First-principles data

Within r²SCAN, LaGeF (space group Cmcm, no. 63) is found to have a lanthanum 5d density of states at the Fermi energy per eV per lanthanum atom of 0.37, a lanthanum 4f density of states at the Fermi energy per eV per lanthanum atom of 0.072, a germanium 4s density of states at the Fermi energy per eV per germanium atom of 0.003, a germanium 4p density of states at the Fermi energy per eV per germanium atom of 0.097 and a fluorine 2p density of states at the Fermi energy per eV per fluorine atom of 0.014.
In4Ta3NbO16 (space group C2) was studied in r²SCAN, where its E$_{mix}$ (ref. InTaO$_4$ and InNbO$_4$, both C2) equals -0.450 meV/atom.
AcCrO4Br (space group C2/m) was studied in r²SCAN, where its density equals 5.03 g cm⁻³.
Within HSE, the ($\mathrm{Ta_{Hf}}$ + $\mathrm{Sc_{Hf}}$) complex in ferroelectric orthorhombic HfO$_2$ (remark: some electrons of Sc_Hf–Ta_Hf(-4) may be the host's own) is found to have a total magnetic moment in charge state -4 of 0 μB.
Within r²SCAN+rVV10, BaSrZnGa (space group R3m) is found to have an atomic volume of 36.1 Å^3/atom.
HfTi$_2$In (space group P4/mmm, no. 123) was studied in r²SCAN, where its magnitude of m$_s$(Ti) with SOC equals 0.87 μB.
Within HSE, $\mathrm{W_{Nb}}$ in Mg$_4$Nb$_2$O$_9$ (space group P$\bar{3}$c1, no. 165) is found to have a (+1/0) defect level above the top of the valence band of 4.08 eV, a (+1/0) defect level below the bottom of the conduction band of 1.19 eV, a (0/−1) defect level above the top of the valence band of 4.44 eV and a (0/−1) defect level below the bottom of the conduction band of 0.83 eV.
Within r²SCAN+U+rVV10, KFe$_2$PdCl$_8$ (space group C2/m, no. 12) is found to have a conduction-band density-of-states effective mass of 16 m0, a CB effective density of states at 300 K of 1.7e+21 cm⁻³, a ΔE to next CB (same spin) of 0.00 eV, a hole eff. mass of 3.8 m0, a density of states effective mass of holes of 7.4 m0 and a N$_V$ (300 K) of 5e+20 cm⁻³.
Within r²SCAN with independent particles and HSE06's gap, at 589 nm, In5Ta5O4(CN2)F20 (space group P4/nmm) (gap: HSE06, wavelength: 589, thickness: 500) is found to have a refractive index n at 589 nm (below the direct band gap) of 1.77 and an optical birefringence at λ = 589 nm (provided ħω is below the direct bandgap) of 0.370.
Rb$_2$CuSbCl$_6$ (space group Fm$\bar{3}$m, no. 225) was studied in r²SCAN+rVV10, where its valence-band separation E$_{v1}$ − E$_{v2}$ equals 0.57 eV.
Within r²SCAN, Sc$_6$Si$_2$SeS$_3$ (space group C2/m, no. 12) is found to have an interband part of Im ε(ω) at a photon energy of 0.5 eV of 13, an interband part of Im ε(ω) at a photon energy of 0.75 eV of 13, an interband part of Im ε(ω) at a photon energy of 1 eV of 9.8, an interband part of Im ε(ω) at a photon energy of 1.25 eV of 11, an interband part of Im ε(ω) at a photon energy of 1.5 eV of 11 and an interband part of Im ε(ω) at a photon energy of 2 eV of 12.
Within r²SCAN, Ba$_3$CaSn$_3$ (space group Cmcm, no. 63) is found to have a ρλ product along the least favorable axis of 458 ×10⁻¹⁶ Ω m².
MgCdSi$_2$P$_4$ (space group I$\bar{4}$, no. 82) (+2.4% biaxial strain in the (001) plane, other dimensions held) was studied in GGA-PBEsol (remark: without LO-TO splitting), where its highest optical phonon frequency at Γ equals 450 cm⁻¹.
Cs$_3$CoI$_5$ (space group Pnma, no. 62) was studied in r²SCAN+U+rVV10, where its total magnetic moment per atom equals 0.00 μB per atom.
a film of tetragonal BiOF (001) on tetragonal CuInS$_2$ (110) was studied in r²SCAN+rVV10 with HSE06 band edges, where its ΔE$_v$ (BiOF relative to CuInS$_2$) equals -2.72 eV and its ΔE$_c$ (BiOF relative to CuInS$_2$) equals 0.293 eV.
Within r²SCAN+rVV10, SrZnAsCl (space group R$\bar{3}$m, no. 166) is found to have a conduction-band density-of-states effective mass of 0.47 m0, a CB effective density of states at 300 K of 8.2e+18 cm⁻³, an energy separation between the two lowest conduction bands of 1.03 eV, a hole eff. mass of 0.79 m0, a density of states effective mass of holes of 2.1 m0 and a N$_V$ (300 K) of 7.7e+19 cm⁻³.
hcp Lu (0001)/cubic TiN (100) was studied in r²SCAN+rVV10, where its work of interfacial separation equals 2.62 J m-2, its shortest distance across the interface equals 2.28 Å and its work function difference (Lu minus TiN) equals 0.718 eV.
Within r²SCAN, AgAu$_8$Ga$_6$ (space group R$\bar{3}$, no. 148) is found to have an atomic volume of 18.7 Å^3/atom.
BaFe$_2$O$_4$ (space group Cmc2$_1$, no. 36) (at 600 K) was studied in r²SCAN+U, where its lattice thermal conductivity equals 1.4 W/mK, its lattice contribution to thermal conductivity in the isotopically pure limit equals 1.4 W/mK, its κ$_{lat}$ (grain size 100 nm) equals 1.2 W/mK, its lattice thermal diffusivity equals 0.55 mm²/s, its volumetric specific heat at constant volume equals 2.49 MJ/(m³ K) and its heat-capacity-weighted anharmonic linewidth (% of frequency) equals 5.8.
Within r²SCAN, La2ZnAl3 (space group P63/mmc) is found to have a magnitude of e²qQ/h at the Zn site of 3.87 MHz, a highest NQR transition frequency for Zn of 1.16 MHz, a principal EFG component V$_{zz}$ at the Al site of 1.63 ×10²¹ V/m², an EFG asymmetry (Al) of 0.37, a magnitude of e²qQ/h at the Al site of 5.79 MHz and a highest NQR transition frequency for Al of 1.69 MHz.
HfCo2Ga5 (space group I4/mmm) was studied in r²SCAN, where its hafnium 5d density of states at the Fermi energy per eV per hafnium atom equals 0.54, its cobalt 3d density of states at the Fermi energy per eV per cobalt atom equals 0.70, its gallium 4s density of states at the Fermi energy per eV per gallium atom equals 0.022 and its gallium 4p density of states at the Fermi energy per eV per gallium atom equals 0.13.
Within MACE-MPA-0 (machine-learned potential), NbWMn4 (space group P-3m1, trigonal) is found to have an atomic volume of 12.8 Å^3/atom.
Within r²SCAN, La4Zn3Al (space group R-3m) is found to have an interband part of Im ε(ω) at a photon energy of 0.5 eV of 32, an interband part of Im ε(ω) at a photon energy of 0.75 eV of 23, an interband part of Im ε(ω) at a photon energy of 1 eV of 31, an interband part of Im ε(ω) at a photon energy of 1.25 eV of 38, an interband part of Im ε(ω) at a photon energy of 1.5 eV of 31 and an interband part of Im ε(ω) at a photon energy of 2 eV of 22.
C$_3$H$_3$O$_2$N$_4$I (space group P$\bar{1}$, no. 2) was studied in r²SCAN+rVV10 shifted to the HSE06 gap, where its refractive index (589 nm, nearly ⊥ bc plane) equals 1.58, its 589 nm refractive index for polarization 10° off the c-axis equals 1.99 and its refractive index at 589 nm in a direction 11° from the b axis equals 2.20.